cubic NaI in Fm-3m, cubic by r²SCAN+rVV10 and r²SCAN → strongest Raman line efficiency 0 ×10⁻⁹ per cm per sr, total Raman efficiency 0 ×10⁻⁹ per cm per sr, mean electronic permittivity 3.21; vs lab value: electronic permittivity = 3.01 (290 K)
hexagonal LuPdAl in P-62m, hexagonal by DFT-HSE06 (remark: doubtful) → density of states within about 0.2 eV of the Fermi level 0.493 states/eV per atom
orthorhombic ordered ZnTe₀.₈S₀.₂ in Imm2, orthorhombic, antisite Te on the S sublattice, in the growth that favours it most by r²SCAN+rVV10 with HSE06 band edges (remark: Its formation energy is below zero at every Fermi level, so either the crystal takes up this defect in bulk, or a competing phase that would limit it isn't listed) → formation energy with Fermi level in mid gap -0.24 eV
trigonal CdHg₂ZnS₄ in P3m1, trigonal by DFT-r2SCAN → hole mass (harmonic mean over directions) 0.230 m_e
orthorhombic BaV₁₀O₁₅ in Cmce, orthorhombic, V 2p core-level photoemission, reference: vanadium, in space group 229 by DFT-r2SCAN → initial state part of the shift 0.29 eV
orthorhombic Sr₅Si₂As₆ in Pbam, orthorhombic by r²SCAN+rVV10 → nearest neighbours (Si–As) 2.35 Å, nearest neighbours (Sr–As) 3.04 Å
orthorhombic MgV₂O₆ in Amm2, orthorhombic by DFT-r2SCAN → electron Frohlich coupling 4.01, electron polaron binding 325 meV, electron polaron mass 8.3 m_e, mean longitudinal polar phonon 77 meV
monoclinic K₂AgAuS₂ in C2/m, monoclinic, (010) facet, 9.5 Å film by TM → surface ionization energy 4.46 eV
monoclinic Pb₂HgSnTeSe₃ in Pm, monoclinic, at 1.5 GPa by DFT-r2SCAN → density of states within about 0.2 eV of the Fermi level 0.120 states/eV per atom
orthorhombic Ag₈Se in Cmmm, orthorhombic by r²SCAN+rVV10 → density 9.49 g/cm³, energy above competing phases 39 meV/atom, cohesive energy 3.12 eV/atom, states at Fermi level 0.22 per eV per atom
Y4Te3Se in Cmmm by r²SCAN+rVV10 → electrons per atom (filled shells, Y 4d) 2.3, electrons per atom (filled shells, Te 5s) 1.6, band centre from the Fermi level (filled shells, Te 5s) -12.85 eV, electrons per atom (filled shells, Te 5p) 4.5, band centre from the Fermi level (filled shells, Te 5p) -4.49 eV, electrons per atom (filled shells, Se 4p) 4.5
V2NiSi2 in Immm by r²SCAN+rVV10 → formation energy -0.54 eV/atom